Simulation summary

| Formula | Symmetry | Theory | Intensity reflection coefficient at 450 nm [%] | Intensity reflection coefficient at 550 nm [%] | Intensity reflection coefficient at 633 nm [%] | Intensity reflection coefficient at 650 nm [%] |
|---|---|---|---|---|---|---|
| Ho2Ni2In | Cmmm | DFT-r2SCAN | 49 | 52 | 59 | 59 |
| PtCuGa2 | P-1 | DFT-r2SCAN | 55 | 61 | 63 | 63 |
| Sm2BiO2 | I4/mmm | DFT-r2SCAN | 18 | 13 | 61 | 63 |
| La2RhIr4B4 | Fmmm | DFT-r2SCAN | 45 | 49 | 49 | 50 |
| Zr6CuGa2 | P-62m | DFT-r2SCAN | 50 | 58 | 58 | 57 |
| Sr2Pd4Sn3As | P-4m2 | DFT-r2SCAN | 37 | 61 | 69 | 69 |
| TaAlB4 | Immm | DFT-r2SCAN | 44 | 47 | 51 | 52 |
| B2 YIr | Pm-3m | DFT-r2SCAN | 28 | 58 | 69 | 69 |
| Ti4Mn3Co | P4/mmm | DFT-r2SCAN | 55 | 52 | 52 | 52 |
| Sc3Ag4Ge2Si2 | Immm | DFT-r2SCAN | 50 | 51 | 51 | 51 |
| Mg2Ga6Al | Amm2 | DFT-r2SCAN | 89 | 89 | 88 | 88 |
| Sc3AuO | I4/mcm | DFT-r2SCAN | 42 | 42 | 48 | 49 |
| Hf4AuGaC2 | P-6m2 | DFT-r2SCAN | 39 | 46 | 45 | 46 |
| La4Au2In5 | P2/m | DFT-r2SCAN | 47 | 57 | 61 | 61 |
| MgPd6Sb2 | C2/m | DFT-r2SCAN | 45 | 48 | 56 | 58 |
| Zr6WIr5 | Immm | DFT-r2SCAN | 50 | 53 | 57 | 57 |
| PtRhS4 | C2/m | r²SCAN+rVV10 | 47 | 43 | 41 | 40 |
| LaY2Sb3 | P-3m1 | r²SCAN+rVV10 | 38 | 38 | 39 | 39 |
| CrMn2Ru | Fm-3m | DFT-r2SCAN | 51 | 45 | 50 | 52 |
| RuPdAs | F-43m | DFT-r2SCAN | 43 | 47 | 55 | 56 |
| Sc2PdSi3 | Fmmm | DFT-r2SCAN | 47 | 51 | 51 | 51 |
| Mg4NiIrIn2 | P-6m2 | DFT-r2SCAN | 52 | 55 | 59 | 61 |
| La2P3 | R-3m | DFT-r2SCAN | 42 | 46 | 51 | 51 |
| TiPtCuIn | F-43m | DFT-r2SCAN | 39 | 42 | 46 | 47 |
| LaPd4CuIn2 | R-3m | DFT-r2SCAN | 47 | 54 | 60 | 63 |
| PbTe3 | I4/mmm | r²SCAN+rVV10 | 80 | 77 | 68 | 66 |
| Mn2NiZn | P4mm | DFT-r2SCAN | 55 | 54 | 51 | 51 |
| LaNi4Sn6 | Fmm2 | DFT-r2SCAN | 53 | 53 | 56 | 56 |
| Hf3N2 | R3m | DFT-r2SCAN | 33 | 47 | 53 | 52 |
| Yb2Pd3AuSi4 | P-4m2 | DFT-r2SCAN | 43 | 53 | 60 | 60 |
| La3GaO | P4/mmm | DFT-r2SCAN | 58 | 60 | 64 | 64 |
| Sc2IrPt | P4/mmm | DFT-r2SCAN | 28 | 50 | 62 | 64 |